* palladium monocarbide (P3, #143): r2SCAN+rVV10 (remark: the magnetic order is undecided) net moment per formula unit 0.35 μB
* HfB (R-3m): r2SCAN magnetic moment 0.00 μB per formula unit
* HfCu2P2 (P-3m1): HSE06 magnetic moment 0.00 μB/formula unit
* Ni₆Zn₂B (Fm3̄m, #225): r2SCAN+rVV10 (remark: the magnetic order is undecided) total magnetic moment per formula unit 0.50 μB
* Li₂Ag₃Zn₂AlF₁₂ (I4₁/a, #88): r2SCAN magnetic moment per formula unit 0.00 μB
* CrSnS₃ (R3̄, #148): r2SCAN+rVV10 magnetic moment 0.00 μB/formula unit
* CdSiSe₂S (P4₂/mnm, #136): r2SCAN total magnetic moment per formula unit 0.00 μB
* CaMn₂O₄ (Pbcm, #57): rVV10 (remark: in its own antiferromagnetic order) total magnetic moment per formula unit 0.00 μB
* Th₂Re₂Si₂C (C2/m, #12): r2SCAN total spin moment 0.00 μB/formula unit
* Sr₃HoRhO₆ (R3̄c, #167): r2SCAN (remark: 4f moments left out) M_tot per f.u. 0.00 Bohr magnetons
* V₄ZnGe₂Si (I4/mcm, #140): r2SCAN net moment per formula unit 0.00 μB
* La₇Pt₂Ge₂ (Imm2, #44): r2SCAN total spin moment 3.04 μB per formula unit
* VNbSe₄ (Cmmm, #65): r2SCAN (remark: another spin order may be lower) total spin moment 1.69 μB/formula unit
* NpRhGe (Pnma, #62): PBE net moment 0.00 μB/formula unit
* Li₅Cu₂Fe₅O₁₂ (C2, #5): r2SCAN+U net magnetisation 0.00 μB per formula unit
* FeCoB₂ (Pmc2₁, #26): TPSS (remark: other calculations of this phase find no net moment) M_tot per f.u. 1.10 Bohr magnetons
* Co₃Ni (P6̄m2, #187): LDA net magnetic moment 5.14 μB per formula unit
* Ag₄Zn₆F₁₉ (C2, #5): r2SCAN total magnetic moment 3.00 μB per formula unit
* NaGaOS (Cmc2₁, #36): r2SCAN+rVV10 total magnetic moment 0.00 μB/formula unit
* Nd₁₂Al₃Zr₂N₁₂ (P3̄m1, #164): r2SCAN (remark: 4f moments left out) magnetic moment 0.00 μB per formula unit
* MgUI₆ (C2/c, #15): r2SCAN+rVV10 magnetic moment 2.0 μB per formula unit
* ZnMn₂Te₄ (I4̄, #82): r2SCAN total magnetic moment 8.00 μB/formula unit
* DyZrGa₆ (Fm3̄m, #225): BEEF-vdW (remark: 4f moments left out) total magnetic moment per formula unit 0.00 μB
* Ca₃MgTe₄ (P3̄m1, #164): r2SCAN+rVV10 magnetic moment 0.00 μB/formula unit
* LuZnGaO₄ (P2/m, #10): r2SCAN magnetic moment 0.00 μB/formula unit
* Rb₂MnO₃ (C2/c, #15): r2SCAN+U magnetic moment 0.00 μB/formula unit
* perovskite NdLuO₃: HSE06 (remark: 4f moments left out) net magnetisation 0.00 μB per formula unit
* Fe₂Rh₅Pt (I4/mmm, #139): r2SCAN magnetic moment 8.23 μB per formula unit
* AlVNb₂O₈ (Cm, #8): HSE06 (remark: another spin order may be lower) net moment per formula unit 2.00 μB
* Ni₃Be₂Bi (P4/nmm, #129): r2SCAN+rVV10 net magnetic moment 0.00 μB per formula unit
* BaTi2Bi2 (I4/mmm): PBEsol total spin moment 0.00 μB per formula unit
* TlHCl2 (I4/mcm): r2SCAN net moment per formula unit 0.00 μB